We ran r2SCAN+D3(BJ)-ATM+SOC on Mo6B3C in Amm2 and found that its unit cell volume (Z = 2) is 223.1 Å³.
We ran r2SCAN+rVV10 on Tl2BaSn2Te4 in C2/m and found that its unit-cell volume (18 atoms) is 644.7 Å³ and its volume per atom is 35.82 Å³.
We ran HSE on YZrZn4 in #216 and found that its unit cell volume (Z = 4) is 434.4 Å³ and its volume per atom is 18.10 Å³.
When Ti2ICl3 in Pmn21 is calculated with r2SCAN+U+rVV10, the unit cell volume is 320.9 Å³ and the number of atoms in the cell is 12.
When Ba2AuCuAl6 in #166 is calculated with GGA-PBEsol, the unit-cell volume (hexagonal axes, 30 atoms) is 687.1 Å³ and the volume per atom is 22.90 Å³.
When Cs2ThI6 in #164 is calculated with r2SCAN+rVV10, the unit cell volume (9 atoms) is 419.9 Å³ and the volume per atom is 46.66 Å³.
We ran PET-OMAD-S (machine-learned potential) on CdHg4S5 in #160 and found that its volume of the unit cell (hexagonal axes, 30 atoms) is 756.0 Å³.
When In2Ga3AlN6 in #8 is calculated with GGA-PBE, the unit cell volume is 311.7 Å³, the number of atoms in the cell is 24 and the volume per atom is 12.99 Å³.
We ran SevenNet-0+D3(BJ) (machine-learned potential) on Zn2OCl2 in #164 and found that its unit cell volume (5 atoms) is 80.42 Å³.
When HfRh2Al5 in Cm is calculated with GGA-PBEsol, the unit cell volume (16 atoms) is 248.2 Å³.
We ran r²SCAN on Na3MgAlSnO6 in C2 and found that its conventional cell volume is 255.8 Å³ and its number of formula units Z is 2.
When Ga5InN4As2 in P3m1 is calculated with GGA-PBEsol, the unit cell volume (12 atoms) is 180.9 Å³.
When Sb4S3Se3 in Pm is calculated with PBE+D3(BJ), the cell volume V is 496.8 Å³, the number of formula units Z is 2 and the volume per atom is 24.84 Å³.
We ran PET-OMat-S (machine-learned potential) on SrCuZnGa in R3m and found that its unit cell volume (hexagonal axes, Z = 3) is 268.4 Å³.
We ran r²SCAN on Ni3AuSn2Sb in #8 and found that its cell volume V is 242.6 Å³ and its number of formula units Z is 2.
When PdPtAuZn in #139 is calculated with GGA-PBEsol, the volume of the conventional unit cell is 237.3 Å³ and the number of atoms in the cell is 16.